At the r2SCAN+U level, Ba3MnSb2O9 in P-3m1 (at 600 K) shows a frequency at 50% cumulative lattice thermal conductivity for 100 nm grains of 73 cm-1 and a frequency at 90% cumulative lattice thermal conductivity for 100 nm grains of 321 cm-1.

At the r2SCAN+U level, Fe2GeO4 in I41/a (at 300 K) shows a frequency at 50% cumulative lattice thermal conductivity for 100 nm grains of 113 cm-1 and a frequency at 90% cumulative lattice thermal conductivity for 100 nm grains of 238 cm-1.

According to r2SCAN+rVV10, orthorhombic ordered CaTe0.8Se0.2 in #71 (at 300 K) has a frequency at 50% cumulative lattice thermal conductivity for 100 nm grains of 65 cm-1 and a frequency at 90% cumulative lattice thermal conductivity for 100 nm grains of 99 cm-1.

According to r2SCAN, tetragonal AgPN2 in #122 (at 300 K) has a frequency at 50% cumulative lattice thermal conductivity for 100 nm grains of 229 cm-1 and a frequency at 90% cumulative lattice thermal conductivity for 100 nm grains of 448 cm-1.

At the r2SCAN level, CaZnGeO4 in Cmcm (at 600 K) shows a frequency at 50% cumulative lattice thermal conductivity for 100 nm grains of 83 cm-1 and a frequency at 90% cumulative lattice thermal conductivity for 100 nm grains of 220 cm-1.

According to r2SCAN+rVV10, monoclinic CdBiSe2I in #12 (at 300 K) has a frequency at 50% cumulative lattice thermal conductivity for 100 nm grains of 32 cm-1 and a frequency at 90% cumulative lattice thermal conductivity for 100 nm grains of 102 cm-1.

According to r2SCAN, alpha-AlCuCl4 (at 300 K) has a frequency at 50% cumulative lattice thermal conductivity for 100 nm grains of 28 cm-1 and a frequency at 90% cumulative lattice thermal conductivity for 100 nm grains of 57 cm-1.

At the r2SCAN+U level, CaFeO2Cl in C2/m (at 600 K) shows a frequency at 50% cumulative lattice thermal conductivity for 100 nm grains of 83 cm-1 and a frequency at 90% cumulative lattice thermal conductivity for 100 nm grains of 299 cm-1.